First-principles data

Q: What does DFT (r2SCAN) give for BaSrCrRuO6 (P63mc)?
A: The largest atomic magnetic moment is 2.06 μB and the μ0M is 0.00 T.

Task: estimate the DFT (r2SCAN) result for VCrIr2 (P4/mmm).
Answer: free-carrier plasma energy without interband screening 3.98 eV, lowest bare plasma energy over all polarisations 3.84 eV, energy of the lowest plasmon mode 12.48 eV, LSPR quality factor −ε′/ε″ (λ = 633 nm) 0.08, solar absorptivity of the opaque material 33 % and T_lum (film thickness 10 nm) 11 %

Q: What does DFT (r2SCAN) give for MnCu6Zn2 (C2/m)?
A: The formation energy per atom is -0.06 eV per atom.

Task: estimate the r2SCAN+U+rVV10 result for BiCrO4 (P2/c).
Answer: number of 2p electrons per oxygen atom in filled states 4.8 and barycentre of the filled part of the O 2p band referenced to the Fermi energy -4.35 eV

Task: estimate the DFT (r2SCAN) result for the (101) surface plane of La5Ag4Cu (P4/mmm) (3.6 Å film).
Answer: WF 3.17 eV

Q: What does r2SCAN+rVV10 give for CsRbPtH2 (R3m)?
A: The Vzz at the Cs nucleus is 4.53 ×10²¹ V/m², the asymmetry parameter η of the Cs EFG tensor is 0.00, the Cs quadrupolar coupling constant CQ (absolute value) is 0.376 MHz, the frequency of the uppermost Cs NQR line is 0.081 MHz, the Vzz at the Rb nucleus is 2.00 ×10²¹ V/m² and the asymmetry parameter η of the Rb EFG tensor is 0.00.

Task: estimate the r2SCAN+SOC result for holes in SnNb3S6 (P6322) (remark: The undoped crystal's own electrons and holes change the coefficient by 10 μV/K or more up to 10²¹ per cm³ at 300 K, up to 10²¹ at 600 K and up to 10²¹ at 900 K, and the second set's often at heavier doping and lower temperature too. Those values hang on the overlap, and on giving electrons and holes the same relaxation time. r2SCAN can close a real gap. HSE06 gives these bands no gap).
Answer: thermoelectric power at 600 K and a carrier density of 1e+18 cm⁻³ 28 μV/K, thermoelectric power at 600 K and a carrier density of 1e+19 cm⁻³ 28 μV/K, thermoelectric power at 600 K and a carrier density of 1e+20 cm⁻³ 27 μV/K and thermoelectric power at 600 K and a carrier density of 1e+21 cm⁻³ 21 μV/K

Q: What does DFT (r2SCAN) give for ringwoodite (magnesium orthosilicate)?
A: The root-mean-square displacement of Mg along one axis at 0 K is 0.047 Å, the root-mean-square displacement of Si along one axis at 0 K is 0.038 Å and the root-mean-square displacement of O along one axis at 0 K is 0.049 Å.

Q: What does DFT (r2SCAN) give for Sc3AlO6 (R-3)?
A: The K0 is 194 GPa.

Q: What does DFT (r2SCAN) give for LaCeZn2As2O2 (P4mm)?
A: The mean Bader atomic volume of lanthanum is 19.7 Å³, the mean Bader atomic volume of cerium is 19.1 Å³, the mean Bader atomic volume of zinc is 14.2 Å³, the mean Bader atomic volume of arsenic is 28.1 Å³ and the mean Bader atomic volume of oxygen is 13.1 Å³.

Task: estimate the DFT (r2SCAN) result for ordered TaRuSi0.5Ge0.5 (Pm).
Answer: near-Fermi-level density of states (DOS, window half-width ≈ 0.2 eV) 0.683 states/eV per atom

Task: estimate the DFT (r2SCAN) result for MoSBr (F-43m) (remark: signs depend on the cell's orientation).
Answer: second harmonic generation (SHG) coefficient d14 31.3 pm/V

Q: What does DFT (r2SCAN) give for Fe6Ga2B (Fm-3m)?
A: The weighted surface energy of the Wulff shape is 1.806 J m⁻², the flatness of the Wulff construction is 1, the elongation of the equilibrium morphology is 1, the ECS sphericity is 0.97 and the ΔEf (5 nm particle) is 0.147 eV per atom.

Q: What does DFT (r2SCAN) give for SrMn2As2 (I4/mmm)?
A: The Curie–Weiss temperature is -2670 K and the maximum magnon propagation speed is 45 km s⁻¹.

Task: estimate the DFT (r2SCAN) result for ordered Sc0.75In0.25N (Pm-3m).
Answer: net magnetic moment μ 0.00 μB/atom

Task: estimate the DFT (r2SCAN) result for K2PbCdF6 (P21/c).
Answer: mean Bader atomic volume of potassium 19.8 Å³, mean Bader atomic volume of lead 21.7 Å³, mean Bader atomic volume of cadmium 14.5 Å³ and mean Bader atomic volume of fluorine 17.0 Å³

Task: estimate the DFT (r2SCAN) result for Ca3Cu4Ga2 (C2/m).
Answer: interband imaginary permittivity ε″ at 0.5 eV 90, interband imaginary permittivity ε″ at 0.75 eV 56, interband imaginary permittivity ε″ at 1 eV 43, interband imaginary permittivity ε″ at 1.25 eV 24, interband imaginary permittivity ε″ at 1.5 eV 19 and interband imaginary permittivity ε″ at 2 eV 17

Q: What does r2SCAN with HSE06's shift give for a-Al26.5Hf11.9O57.9N3.7 (remark: a learned potential made the glass)?
A: The theoretical Tauc optical gap is 5.209 eV and the refractive index n at λ = 633 nm is 1.856.

Q: What does DFT (r2SCAN) give for NiRhB (C2/m)?
A: The spectral width of the hyperbolic regime is 0.00 eV and the average interband ε₂ between 800 and 2500 nm is 52.

Task: estimate the revPBE result for A15 Nb3Ir.
Answer: formation energy per atom -0.43 eV per atom

Q: What does DFT (r2SCAN) give for Fr3NaCd2F9 (P-3m1)?
A: The atomic volume is 18.4 Å³/atom.

Q: What does DFT (r2SCAN) give for Zr4Ag (I4/mmm)?
A: The C11 is 160 GPa, the C12 is 46.4 GPa, the C13 is 85.4 GPa, the C33 is 129 GPa, the C44 is 57.9 GPa and the C66 is 28.3 GPa.

Task: estimate the hybrid DFT (HSE06) result for NiFeTa4O12 (Cmmm).
Answer: theoretical band gap including spin-orbit coupling 2.51 eV

Q: What does DFT (PBEsol) give for Cs2AgBr (P4/mmm)?
A: The elastic Debye temperature θD is 126.2 K.

Q: What does HSE06+D3(BJ) give for ordered In0.375Ga0.625Se0.5S0.5 (Pm)?
A: The theoretical Eg is 1.77 eV.

Q: What does r2SCAN with HSE06 band edges give for Li on K's site in KLi4NbO5 (P-1) (in the growth that favours it most) (remark: further charges may be stable)?
A: The formation energy in the 0 charge state with the Fermi level at the valence band maximum is 0.43 eV.

Task: estimate the hybrid DFT (HSE06) result for YRh2GaSi (P4/nmm).
Answer: formation energy per atom -1.18 eV per atom

Task: estimate the r2SCAN+rVV10 result for GeSeS (Pmm2).
Answer: atomic volume 24.3 Å³/atom

Q: What does DFT (r2SCAN) give for YCuO3 (P63cm)?
A: The Re εr at 633 nm wavelength is 1.9 and the imaginary permittivity ε″ at 633 nm is 7.8.

Task: estimate the r2SCAN+U result for CaV5O7 (P21/c).
Answer: C46 3.2 GPa

Task: estimate the r2SCAN+rVV10 result for a-(Al0.75Y0.25)2O3 (remark: a learned potential made the glass).
Answer: average Born effective charge of Al 2.76 e, average Born effective charge of O -1.98 e and average Born effective charge of Y 3.63 e

Q: What does DFT (r2SCAN) give for TlSnSbO6 (P42nm)?
A: The shortest Sb–O distance is 1.99 Å, the shortest Sn–O distance is 2.07 Å and the shortest Tl–O distance is 2.19 Å.